Computed values

orthorhombic InAlAsSb [Pmm2]
functional: DFT-PBE
unit-cell volume: 118.7 Å³
number of formula units Z: 1
volume per atom: 29.66 Å³

CaLuRu4Ge4 [P4/mmm]
functional: DFT-r2SCAN
unit cell volume: 176.7 Å³
number of formula units Z: 1

monoclinic TiPd3Zn [C2/m]
functional: DFT-r2SCAN
unit cell volume: 293.2 Å³
number of atoms in the cell: 20

tetragonal KAgTe [P4/nmm]
functional: r²SCAN+rVV10
unit cell volume (Z = 2): 178.4 Å³
volume per atom: 29.73 Å³

orthorhombic IrCo3Si8 [Cmmm]
functional: SevenNet-0 (machine-learned potential)
cell volume V: 327.3 Å³
number of atoms in the cell: 24
volume per atom: 13.64 Å³

La9C48O8 [R-3m]
functional: r²SCAN+rVV10
cell volume (hexagonal axes): 2336 Å³
number of atoms in the cell: 195

orthorhombic Pb2BiNbO6 [Pmm2]
functional: DFT-PBEsol
conventional cell volume: 167.1 Å³
number of atoms in the cell: 10

rhombohedral Rh2CoAl4 [R-3m]
functional: DFT-PBEsol
unit cell volume (hexagonal axes): 294.3 Å³
number of atoms in the cell: 21
volume per atom: 14.02 Å³